Calculated properties

| crystal | space group | system | theory | remark | result |
|---|---|---|---|---|---|
| AgAcOSe | #129 | - | DFT-PBEsol | doubtful | orientationally averaged electronic relative permittivity εr,∞ 7.551; n_avg (long-wavelength limit, mean over directions) 2.748 |
| Nb2BaN4 | #9 | - | DFT (r2SCAN) | - | Vzz at the Ba nucleus -12.4 ×10²¹ V/m²; Ba quadrupolar asymmetry parameter ηQ 0.71; unsigned quadrupole coupling constant (QCC) of Ba 70.8 MHz; Ba NQR frequency ν_NQR (highest line) 38.3 MHz |
| Hf2CN4 | #164 | point defect Cu_{i} | hybrid DFT (HSE06) | - | transition level ε(+/-) measured from the VBM 2.66 eV; transition level ε(+/-) measured down from the CBM 0.89 eV |
| Aurivillius-phase W2Bi2O9 | #60 | for T = 300 K | DFT (r2SCAN) | - | percentage ratio of third-order to harmonic forces under classical thermal sampling 13; percentage of the inverse lifetime of heat-carrying phonons due to four-phonon collisions 14; tunnelling contribution as a percentage of thermal conductivity 31 |
| BiTiHfP | #164 | - | DFT (r2SCAN) | - | ρλ along the worst axis 47.3 ×10⁻¹⁶ Ω m² |
| W4B | Cmcm | - | DFT (r2SCAN) | - | E_f 0.0 eV/atom |
| 2H-CuAlO2 | P63/mmc | holes | HSE06 + SOC | - | thermoelectric power (TEP) at 600 K with doping of 1e+18 per cubic centimetre 885 uV/K; thermoelectric power (TEP) at 600 K with doping of 1e+19 per cubic centimetre 687 uV/K; thermoelectric power (TEP) at 600 K with doping of 1e+20 per cubic centimetre 488 uV/K; thermoelectric power (TEP) at 600 K with doping of 1e+21 per cubic centimetre 288 uV/K |
| SbAsSe3 | #62 | point defect Se_{As} | the study of a defect in HSE06 (with r2SCAN+rVV10's lattice and size correction) | - | donor level below the CBM (HSE06) 0.46 eV; defect acceptor ionization energy EA − EV calculated with HSE06 0.53 eV; deepest defect level from the nearest band edge (HSE06) 0.46 eV |
| Pt9PdMn2 | #123 | - | DFT (r2SCAN) | - | Fermi-level DOS projected onto Mn 3d orbitals (per eV per Mn atom) 0.15; Fermi-level DOS projected onto Pd 4d orbitals (per eV per Pd atom) 0.66; Fermi-level DOS projected onto Pt 5d orbitals (per eV per Pt atom) 0.84 |
| Hf2Si2N2O5 glass | - | point defect H_{O} | hybrid DFT (HSE06) | this method missed its lab check in oxides; a learned potential made the glass | standard deviation over sites of the vertical charge transition level above the VBM, charge 0 to +1 0.83 eV; standard deviation over sites of the vertical charge transition level above the VBM, charge -1 to 0 0.35 eV |
| δ-cesium lead iodide | - | - | r2SCAN+rVV10 | - | Pugh ratio (K/G) 2.04; longitudinal speed of sound 2.21 km/s; transverse speed of sound 1.20 km/s; mean sound speed 1.34 km/s; Debye temperature 113 K; κ_min 0.20 W m-1 K-1 |
| wurtz-stannite GaCd2AgS4 | - | - | DFT (r2SCAN) | - | first-neighbor distance r(Ga–S) 2.28 Å; first-neighbor distance r(Cd–S) 2.53 Å; first-neighbor distance r(Ag–S) 2.56 Å |
| Ga12PdY4 | #229 | neutral point defect N_{i}, relative to the pure elements, supercell of 34 atoms | optPBE-vdW | doubtful: it includes the strain energy of another functional's geometry | formation energy 0.6 eV |
| Ti2LaCaO6(010) | #31 | top layer 2 O, then La | DFT (r2SCAN) | - | isotropic surface stress f (tensile positive) 0.8 N/m |
| Pd12Mn3Ti | #123 | - | DFT (r2SCAN) | - | Fermi-level DOS projected onto Ti 3d orbitals (per eV per Ti atom) 0.53; Fermi-level DOS projected onto Mn 3d orbitals (per eV per Mn atom) 0.18; Fermi-level DOS projected onto Pd 4d orbitals (per eV per Pd atom) 0.65 |
| Al3AgCa3Ge2 | #189 | - | DFT (r2SCAN) | - | Vzz at the Ca nucleus -0.58 ×10²¹ V/m²; Ca quadrupolar asymmetry parameter ηQ 0.98; unsigned quadrupole coupling constant (QCC) of Ca 0.567 MHz; Ca NQR frequency ν_NQR (highest line) 0.109 MHz; Vzz at the Ag nucleus -0.92 ×10²¹ V/m²; Ag quadrupolar asymmetry parameter ηQ 0.00 |